DFT results

compound	space group	functional	remark	result
SnZnP2	Cm	r2SCAN meta-GGA	-	unit cell volume (Z = 10) 904.0 Å³
Mo2W2TaC5	P3m1	PET-OMat-S (machine-learned potential)	-	unit cell volume 106.9 Å³; number of formula units Z 1
PtLa	P6_3/mmc	HSEsol	-	unit cell volume 103.3 Å³; number of formula units Z 2
InAl5As6	P31m	PET-OMat-S (machine-learned potential)	-	cell volume 293.0 Å³; number of formula units Z 1; volume per atom 24.42 Å³
Fe2Br3Cl3	R32	r²SCAN+U+rVV10	-	volume of the unit cell (hexagonal axes) 561.1 Å³; number of formula units Z 3
Zn3Mg2O5	Imm2	rev-vdW-DF2	-	volume of the conventional unit cell 241.4 Å³; number of formula units Z 2
Ir7Al3	C2/m	MACE-MPA-0 (machine-learned potential)	-	unit cell volume 284.0 Å³; number of formula units Z 2; volume per atom 14.20 Å³
hcp Zn	-	PBE+D3(BJ)	-	cell volume 28.24 Å³; number of atoms in the cell 2; volume per atom 14.12 Å³
Hf2ZrSnSe8	P3m1	optB88-vdW	-	conventional cell volume (12 atoms) 313.0 Å³; volume per atom 26.08 Å³
Pd2NpSi2	I4/mmm	r2SCAN meta-GGA	not the ground state	unit cell volume 173.3 Å³; number of formula units Z 2
ThSi2-type BaGe2	-	PET-OMAD-S (machine-learned potential)	-	unit-cell volume 326.1 Å³; number of formula units Z 4
h-WO3	P6/mmm	PET-MAD-S 1.6 (machine-learned potential)	-	cell volume V (Z = 3) 178.9 Å³
HfHg3Se2Br6	P2_1/c	GGA-PBEsol	-	unit-cell volume 712.7 Å³; number of formula units Z 2; volume per atom 29.69 Å³
GaNi3Pd4	I4/mmm	GGA-PBEsol	-	volume of the conventional unit cell (16 atoms) 206.9 Å³
GaAlIn2ScN5	Cm	DFT-LDA	-	cell volume V 260.0 Å³; number of formula units Z 2; volume per atom 13.00 Å³
GaCu2BSi2	P-6m2	GGA-PBEsol	-	conventional cell volume (Z = 1) 81.30 Å³